First-principles data

Calculations on Mg2IrCu3 (R-3m) (pair: Cu Ir) with a learned potential yield an energy cost of the most favorable two-atom site exchange from a machine learning interatomic potential, in cells relaxed by that potential and not by DFT of 0.41 eV and an E(lowest other ordering) − E(crystal) from an ML potential (ML-relaxed cells without DFT relaxation, smallest cells only unless clearly negative in another) of 20 meV/atom.